1. monoclinic WZnO4 [P2/c]: r2SCAN unit-cell volume 132.4 Å³, number of atoms in the cell 12
2. Mn2FeIr2CoAl2 [P-4m2]: HSE06 unit-cell volume 108.9 Å³, number of formula units Z 1
3. hexagonal Sn5Ti6 [P63/mmc]: r2SCAN unit-cell volume 423.7 Å³, number of atoms in the cell 22
4. hexagonal CoSe [P63/mmc]: PBEsol unit-cell volume (4 atoms) 55.67 Å³, volume per atom 13.92 Å³
5. tetragonal Mn4W2GeSi [P4/mmm]: PBEsol unit-cell volume 97.13 Å³, number of formula units Z 1
6. cubic SnCoCu2 [Fm-3m]: r2SCAN (remark: doubtful) unit-cell volume (16 atoms) 218.4 Å³
7. monoclinic ReV3B4 [Cm]: PBE unit-cell volume (Z = 2) 148.8 Å³
8. NbSnSe3S [Pm]: PBE+D3(BJ) unit-cell volume (6 atoms) 141.3 Å³
9. orthorhombic MgSiN2 [Pna21]: PBE+D3(BJ) unit-cell volume 170.9 Å³, number of atoms in the cell 16
10. tetragonal AlZnCo2Rh2Ti2 [P4mm]: r2SCAN unit-cell volume (8 atoms) 104.5 Å³
11. trigonal ZnMgO2 [P3m1]: vdW-DF-cx unit-cell volume 48.49 Å³, number of atoms in the cell 4
12. tetragonal BaO2: r2SCAN0 unit-cell volume 98.10 Å³, number of formula units Z 2
13. monoclinic SnSi3 [P2/m]: r2SCAN unit-cell volume 187.9 Å³, number of formula units Z 2, volume per atom 23.48 Å³
14. B2 LiPd: HSEsol unit-cell volume 25.38 Å³, number of atoms in the cell 2, volume per atom 12.69 Å³
15. cubic Cu2Te: HSE06 unit-cell volume 236.0 Å³, number of formula units Z 4
16. tetragonal InTiPd2 [P4/mmm]: r2SCAN unit-cell volume (Z = 1) 66.80 Å³
17. tetragonal GaAgGeSe4 [I-4]: r2SCAN+rVV10 unit-cell volume 347.5 Å³, number of atoms in the cell 14
18. triclinic Zr3S2TeSe3 [P1]: r2SCAN+D3(BJ) unit-cell volume (9 atoms) 231.8 Å³
19. Sr3(BO3)2 [R-3c]: HSE06 unit-cell volume (hexagonal axes) 898.9 Å³, number of formula units Z 6
20. monoclinic In2TlCs3I6 [C2/m]: r2SCAN+rVV10 unit-cell volume 1165 Å³, number of formula units Z 2, volume per atom 48.54 Å³
21. tetragonal Cd4S2TeSe [I-42m]: Stillinger-Weber (force field) unit-cell volume 442.7 Å³, number of atoms in the cell 16
22. monoclinic HfAg2P2 [C2/m]: r2SCAN unit-cell volume 183.5 Å³, number of formula units Z 2
23. tetragonal VLi3O4 [I-42m]: PBEsol unit-cell volume (Z = 2) 167.8 Å³
24. tetragonal Ga2IrRhCa [P4/nmm]: r2SCAN unit-cell volume (Z = 2) 181.2 Å³
25. tetragonal VHfN2 [P4/mmm]: PBE (remark: doubtful) unit-cell volume (4 atoms) 41.78 Å³, volume per atom 10.44 Å³
26. tetragonal ZnPt2Ni [P4/mmm]: PET-OMat-S (machine-learned potential) unit-cell volume 55.71 Å³, number of formula units Z 1, volume per atom 13.93 Å³
27. tetragonal FeMnV [P4/nmm]: LDA (remark: doubtful: the cell isn't fully relaxed) unit-cell volume (6 atoms) 64.74 Å³
28. monoclinic Al2Lu4O9 [P21/c]: HSE06 unit-cell volume 780.6 Å³, number of formula units Z 4
29. hexagonal MgS [P63mc]: MACE-MPA-0 (machine-learned potential) unit-cell volume (16 atoms) 371.6 Å³, volume per atom 23.22 Å³
30. trigonal Cu2ZnSrAs2 [P-3m1]: BEEF-vdW unit-cell volume (Z = 1) 115.1 Å³
31. K2PtHg [Fm-3m]: LDA unit-cell volume (Z = 4) 412.5 Å³, volume per atom 25.78 Å³
32. trigonal Tl3AuCo [P3m1]: MACE-MPA-0 (machine-learned potential) unit-cell volume (Z = 1) 116.1 Å³